DFT results

## CdMgSi₂P₄ (I4̄)
r²SCAN results
strongest Raman line: 189 cm-1
strongest Raman line percent of area: 43
strongest Raman line efficiency: 470 ×10⁻⁹ per cm per sr
total Raman efficiency: 1100 ×10⁻⁹ per cm per sr
mean electronic permittivity: 8.64

## Al₂Zn₂S₅ (P2₁)
r²SCAN results
strongest Raman line: 182 cm-1
strongest Raman line percent of area: 32
strongest Raman line efficiency: 230 ×10⁻⁹ per cm per sr
total Raman efficiency: 720 ×10⁻⁹ per cm per sr
mean electronic permittivity: 4.84

## CdSe (R3m)
r2SCAN+rVV10 and r2SCAN results
strongest Raman line: 172 cm-1
strongest Raman line percent of area: 33
strongest Raman line efficiency: 43 ×10⁻⁹ per cm per sr
total Raman efficiency: 130 ×10⁻⁹ per cm per sr
mean electronic permittivity: 6.41
measured: CdSe (P63mc): electronic permittivity = 6.4

## AgCd2GaS4 (I-42m)
r²SCAN results
strongest Raman line: 249 cm-1
strongest Raman line percent of area: 42
strongest Raman line efficiency: 930 ×10⁻⁹ per cm per sr
total Raman efficiency: 2200 ×10⁻⁹ per cm per sr
mean electronic permittivity: 5.80

## 2H beta-GaSe
r2SCAN+rVV10 and r2SCAN results
strongest Raman line: 135 cm-1
strongest Raman line percent of area: 76
strongest Raman line efficiency: 3800 ×10⁻⁹ per cm per sr
total Raman efficiency: 5000 ×10⁻⁹ per cm per sr
mean electronic permittivity: 6.79
measured: electronic permittivity = 7.44 (hexagonal, in the basal plane)

## AlPSe₃S (P1)
r2SCAN+rVV10 and r2SCAN results
strongest Raman line: 268 cm-1
strongest Raman line percent of area: 27
strongest Raman line efficiency: 1900 ×10⁻⁹ per cm per sr
total Raman efficiency: 6900 ×10⁻⁹ per cm per sr
mean electronic permittivity: 5.80

## Ti3Pd4Sb4 (I-42m)
r²SCAN results
strongest Raman line: 229 cm-1
strongest Raman line percent of area: 27
strongest Raman line efficiency: 4100 ×10⁻⁹ per cm per sr
total Raman efficiency: 15000 ×10⁻⁹ per cm per sr
mean electronic permittivity: 20.22

## Y₇LaO₁₂ (I2₁2₁2₁)
r²SCAN results
strongest Raman line: 366 cm-1
strongest Raman line percent of area: 15
strongest Raman line efficiency: 37 ×10⁻⁹ per cm per sr
total Raman efficiency: 240 ×10⁻⁹ per cm per sr
mean electronic permittivity: 3.79

## beta1-ThK₂F₆
r²SCAN results
strongest Raman line: 446 cm-1
strongest Raman line percent of area: 34
strongest Raman line efficiency: 17 ×10⁻⁹ per cm per sr
total Raman efficiency: 49 ×10⁻⁹ per cm per sr
mean electronic permittivity: 2.26

## MgAlO₅P (P2₁/c)
r²SCAN results
strongest Raman line: 1025 cm-1
strongest Raman line percent of area: 28
strongest Raman line efficiency: 18 ×10⁻⁹ per cm per sr
total Raman efficiency: 65 ×10⁻⁹ per cm per sr
mean electronic permittivity: 2.40

## chalcopyrite SnMgAs₂
r2SCAN+rVV10 and r2SCAN results
strongest Raman line: 181 cm-1
strongest Raman line percent of area: 30
strongest Raman line efficiency: 3300 ×10⁻⁹ per cm per sr
total Raman efficiency: 11000 ×10⁻⁹ per cm per sr
mean electronic permittivity: 9.63

## Ba₂NO₆H₃ (P6̄2m)
r²SCAN results
strongest Raman line: 1086 cm-1
strongest Raman line percent of area: 40
strongest Raman line efficiency: 51 ×10⁻⁹ per cm per sr
total Raman efficiency: 130 ×10⁻⁹ per cm per sr
mean electronic permittivity: 2.75

## Mg30CdZnO32 (P4/mmm)
r²SCAN results
strongest Raman line: 652 cm-1
strongest Raman line percent of area: 33
strongest Raman line efficiency: 2.9 ×10⁻⁹ per cm per sr
total Raman efficiency: 8.8 ×10⁻⁹ per cm per sr
mean electronic permittivity: 3.11

## InSiS₃ (P3̄1m)
r2SCAN+rVV10 and r2SCAN results
strongest Raman line: 263 cm-1
strongest Raman line percent of area: 77
strongest Raman line efficiency: 3100 ×10⁻⁹ per cm per sr
total Raman efficiency: 4100 ×10⁻⁹ per cm per sr
mean electronic permittivity: 6.25

## chalcopyrite CuAlS2 (I-42d)
r²SCAN results
strongest Raman line: 319 cm-1
strongest Raman line percent of area: 48
strongest Raman line efficiency: 820 ×10⁻⁹ per cm per sr
total Raman efficiency: 1700 ×10⁻⁹ per cm per sr
mean electronic permittivity: 6.00

## BiCa₄AsO (I4mm)
r²SCAN results
strongest Raman line: 140 cm-1
strongest Raman line percent of area: 23
strongest Raman line efficiency: 160 ×10⁻⁹ per cm per sr
total Raman efficiency: 670 ×10⁻⁹ per cm per sr
mean electronic permittivity: 7.69

## antifluorite Li₂Se
r²SCAN results
strongest Raman line: 350 cm-1
strongest Raman line percent of area: 100
strongest Raman line efficiency: 55 ×10⁻⁹ per cm per sr
total Raman efficiency: 55 ×10⁻⁹ per cm per sr
mean electronic permittivity: 4.01

## Al₂Si₂O₇ (C2/c)
r²SCAN results
strongest Raman line: 492 cm-1
strongest Raman line percent of area: 24
strongest Raman line efficiency: 13 ×10⁻⁹ per cm per sr
total Raman efficiency: 54 ×10⁻⁹ per cm per sr
mean electronic permittivity: 2.71

## CuNd₃GeS₇ (P6₃)
r²SCAN results
strongest Raman line: 367 cm-1
strongest Raman line percent of area: 42
strongest Raman line efficiency: 1400 ×10⁻⁹ per cm per sr
total Raman efficiency: 3400 ×10⁻⁹ per cm per sr
mean electronic permittivity: 7.01

## RbIO₃ (R3m)
r²SCAN results
strongest Raman line: 754 cm-1
strongest Raman line percent of area: 47
strongest Raman line efficiency: 1100 ×10⁻⁹ per cm per sr
total Raman efficiency: 2400 ×10⁻⁹ per cm per sr
mean electronic permittivity: 3.31

## Pr3Si2O8Cl (C2/c)
r²SCAN results
strongest Raman line: 837 cm-1
strongest Raman line percent of area: 16
strongest Raman line efficiency: 36 ×10⁻⁹ per cm per sr
total Raman efficiency: 220 ×10⁻⁹ per cm per sr
mean electronic permittivity: 3.52

## Ba2MgAsP (Cmc21)
r2SCAN+rVV10 and r2SCAN results
strongest Raman line: 86 cm-1
strongest Raman line percent of area: 32
strongest Raman line efficiency: 1300 ×10⁻⁹ per cm per sr
total Raman efficiency: 3900 ×10⁻⁹ per cm per sr
mean electronic permittivity: 7.81

## Ta₂Ca₂O₇ (Cmc2₁)
r²SCAN results
strongest Raman line: 821 cm-1
strongest Raman line percent of area: 16
strongest Raman line efficiency: 130 ×10⁻⁹ per cm per sr
total Raman efficiency: 830 ×10⁻⁹ per cm per sr
mean electronic permittivity: 4.17